At the r2SCAN+rVV10 level, non-crystalline In0.66Ga0.34O1.5 (remark: a learned potential made the glass) shows an average Born effective charge of Ga of 2.94 e, an average Born effective charge of In of 3.26 e and an average Born effective charge of O of -2.10 e.
At the rVV10 level, As4Ba2MgZn in I-4m2 shows a calculated VBM–CBM gap of 0.00 eV.
At the r2SCAN meta-GGA level, La2Pd4Zn3 in Cmce shows a N_5d(EF) of La in states/(eV·La atom) of 0.66, a N_4f(EF) of La in states/(eV·La atom) of 0.080, a N_4d(EF) of Pd in states/(eV·Pd atom) of 0.13 and a N_3d(EF) of Zn in states/(eV·Zn atom) of 0.008.
At the HSE06 hybrid DFT level, Ba2Ca2Bi2S in I4/mmm shows a calculated lowest direct bandgap of 0.99 eV, a calculated fundamental gap including spin–orbit effects of 0.43 eV and a calculated spin-orbit-corrected direct band-gap energy of 0.43 eV.
At the r2SCAN+rVV10 level, Sn2TaS2 in P63/mmc shows an average Bader volume of Sn of 27.7 Å³, an average Bader volume of Ta of 12.7 Å³ and an average Bader volume of S of 22.3 Å³.
At the r2SCAN+rVV10 level, barite-type ClO4Rb(110) surface shows a surface energy per unit area of 0.27 J/m^2.
According to r2SCAN with HSE06 band edges, aluminum antimonide (001) covered by V2Ga5 (remark: this method failed its lab check) has an n-type barrier height of 1.07 eV and a p-type barrier height of 0.50 eV.
At the r2SCAN+SOC level, hole carriers in NbO2 in P21/c (remark: The undoped crystal's own electrons and holes change the coefficient by 10 μV/K or more up to 10¹⁸ per cm³ at 300 K, up to 10²⁰ at 600 K and up to 10²¹ at 900 K, and the second set's often at heavier doping and lower temperature too. Those values, of which some even have their sign reversed, hang on the gap, and on giving electrons and holes the same relaxation time. r2SCAN usually makes a gap too narrow. HSE06 gives these bands a gap of 0.99 eV) shows a Seebeck coefficient S at T = 300 K and doping concentration 1e+18 cm⁻³ of 454 μV K⁻¹, a Seebeck coefficient S at T = 300 K and doping concentration 1e+19 cm⁻³ of 516 μV K⁻¹, a Seebeck coefficient S at T = 300 K and doping concentration 1e+20 cm⁻³ of 326 μV K⁻¹ and a Seebeck coefficient S at T = 300 K and doping concentration 1e+21 cm⁻³ of 153 μV K⁻¹.
According to r2SCAN+U, Ba6Cu11F34 in P-1 has an avg. Bader charge (Ba) of 1.76 e, an avg. Bader charge (Cu) of 1.42 e and an avg. Bader charge (F) of -0.77 e.
At the r2SCAN with HSE06 band edges level, a carbon self-interstitial (C_i) in Al3BC3 in P63cm (in the growth that favours it most) shows a formation energy with the Fermi level at midgap of 4.58 eV.
At the r2SCAN+rVV10 level, Bi2CdSn in I-42d shows a CIELAB lightness L* of 70, an a* (CIELAB colour) of -3, a b* (CIELAB color) of 0.00 and a chroma in the CIE L*a*b* colour space of 3.
At the r2SCAN+SOC level, O4PbU in Pbcm shows an intrinsic conductivity normalised by the relaxation time τ at 900 K of 0.0027 ×10¹⁸ per Ω m s.
At the r2SCAN+rVV10 level, the zirconium(0001) [P63/mmc]/RbPrSe2(0001) [R-3m] interface shows a minimum interfacial distance of 3.94 angstrom and an interfacial dipole of 2.13 eV.
At the r2SCAN meta-GGA level, CrMo4Ta3 in P4/mmm shows a Fermi-level density of states g(EF) in the presence of SOC of 0.47 per eV per atom.
At the r2SCAN meta-GGA level, BCoMn in Fmmm shows a maximum on-site magnetic moment of 2.86 μ_B, a μ_0M_s of 0.80 T, a magnitude of the spin polarisation P at the Fermi energy of 52 % and an energetic preference for ferromagnetism over the lowest-lying alternative ordering of -25 meV per magnetic atom.
At the r2SCAN meta-GGA level, Ni3Sc2Si4 in Cmce shows an absorption cross section per unit volume of a small sphere in water from 400 to 700 nm of 15 μm²/μm³ and an absorption cross section per unit volume of a small sphere in water from 700 to 1350 nm of 5.1 μm²/μm³.